Simulation summary

* zinc-blende copper monobromide: the RPA on the rivals' mixture (on r2SCAN's orbitals) energy relative to the competing phase assemblage in the random-phase approximation -58 meV per atom
* orthorhombic B$_3$Ho (No. 26): the RPA on the rivals' mixture (on r2SCAN's orbitals) energy relative to the competing phase assemblage in the random-phase approximation 43 meV per atom